DFT results

## cubic SnSSe in F4̄3m, (110) facet, film 9.4 angstroms in thickness
LDA results
remark: doubtful: it includes the strain energy of another functional's geometry
surface energy: 0.53 J/m²

## tetragonal Y₂MnGaC in P4/mmm
r2SCAN results
reflectance (450 nm): 49 %
reflectance (550 nm): 51 %
reflectance (633 nm): 48 %
reflectance (650 nm): 48 %

## monoclinic In₁₅BTe₈S₁₆ in Cm
HSEsol results
formation energy: -0.55 eV per atom

## CuAl on β-Ga₂O₃ (001)
r2SCAN with HSE06 band edges results
remark: this method failed its lab check
electron barrier: 0.01 eV
hole barrier: 4.17 eV

## Ba2P2O7 in Pnma, (011) surface, ending in half a plane of Ba over O
r2SCAN results
tensile surface stress averaged over directions: 0.2 N/m

## rhombohedral ZnMnTe₂ in R3m
r2SCAN+rVV10 results
largest atomic moment: 4.31 μB
magnetisation: 0.00 T
lead of parallel spins over the best other order: -78 meV per magnetic atom

## monoclinic KMnPuTe₃ in P2₁/m
r2SCAN+rVV10 results
volume: 35.3 Å³ per atom

## pyrite-type PtBi2 in Pa-3, dilute Si solute
r2SCAN+rVV10 results
remark: it replaces Bi; with a chemical potential of -0.26 eV for the replaced atom
heat of solution from its element: 0.13 eV